First-principles data

GdMnGe2O7 in Cmme, No. 67
functional: r²SCAN+U
magnetic moment per atom: 0.00 Bohr magnetons per atom

LaInTe2 in R-3m, No. 166
functional: r²SCAN+rVV10
conduction-band effective mass parallel to the ab plane: 0.51 m₀
conduction-band effective mass along c: 1.7 m₀

Co2(TeO3)F2 in Pnma, at 600 K
functional: r²SCAN+U
phonon frequency at 50% of cumulative κ_lat (grain size 100 nm): 62 cm-1
phonon frequency at 90% of cumulative κ_lat (grain size 100 nm): 250 cm-1

Zn5SeS4 in I-4m2, S on Zn's site, site 4e at 0 0 0.2
functional: r²SCAN with HSE06 band edges
double donor level (2+/+) above E_v: 0.11 eV
double donor level (2+/+) below E_c: 2.94 eV
donor level (+/0) above E_v: 0.64 eV
donor level (+/0) below E_c: 2.41 eV
acceptor level (0/−) above E_v: 1.93 eV
acceptor level (0/−) below E_c: 1.11 eV